First-principles data

- monoclinic VNi$_2$Ir$_2$ intermetallic [C2/m, No. 12]: r2SCAN saturation magnetic polarisation J$_s$ 0.13 T, spin polarisation at the Fermi level 5 %
- cubic CuZnCr$_4$Se$_8$ (copper zinc chromium selenide) [F$\bar{4}$3m, No. 216]: r2SCAN saturation magnetic polarisation J$_s$ 0.45 T, spin polarisation at the Fermi level 69 %
- cubic O$_{12}$PuSb$_4$ [Im$\bar{3}$, No. 204]: r2SCAN+U saturation magnetic polarisation J$_s$ 0.21 T
- monoclinic CrO$_7$P$_2$ [P2$_1$, No. 4]: r2SCAN+U saturation magnetic polarisation J$_s$ 0.19 T
- monoclinic Mn$_2$IrBr$_8$ (manganese iridium bromide) [C2/m, No. 12]: r2SCAN+U+rVV10 saturation magnetic polarisation J$_s$ 0.35 T, spin polarisation at the Fermi level 100 %
- tetragonal CrRh$_9$Ir$_2$ intermetallic [P4/mmm, No. 123]: r2SCAN saturation magnetic polarisation J$_s$ 0.092 T, spin polarisation at the Fermi level 5 %
- tetragonal Sc$_4$Zr intermetallic [I4/m, No. 87]: r2SCAN saturation magnetic polarisation J$_s$ 0.011 T, spin polarisation at the Fermi level 35 %
- Ag2Mn3V3O12 [C2/c]: r2SCAN+U saturation magnetic polarisation J$_s$ 0.66 T
- FeCo8 [I4/mmm]: r2SCAN saturation magnetic polarisation J$_s$ 2.07 T, spin polarisation at the Fermi level -60 %
- CaMn3O6 [Cmc21]: r2SCAN+U saturation magnetic polarisation J$_s$ 1.12 T, spin polarisation at the Fermi level 100 %
- C28H46Ni [P-1]: r2SCAN+rVV10 saturation magnetic polarisation J$_s$ 0.039 T
- orthorhombic V$_3$Cr$_3$Mn$_2$ intermetallic [Pmmm, No. 47]: r2SCAN saturation magnetic polarisation J$_s$ 0.086 T, spin polarisation at the Fermi level -48 %
- VIr2Pt [P4/mmm]: r2SCAN saturation magnetic polarisation J$_s$ 0.14 T, spin polarisation at the Fermi level 49 %
- tetragonal Sr$_4$YMg$_5$ intermetallic [P4/mmm, No. 123]: r2SCAN saturation magnetic polarisation J$_s$ 0.008 T, spin polarisation at the Fermi level -3 %
- triclinic C$_6$H$_{16}$Cl$_6$N$_4$O$_4$Re [P$\bar{1}$, No. 2]: r2SCAN+rVV10 saturation magnetic polarisation J$_s$ 0.083 T
- Ti2PdSn [P4/mmm]: r2SCAN saturation magnetic polarisation J$_s$ 0.38 T, spin polarisation at the Fermi level 15 %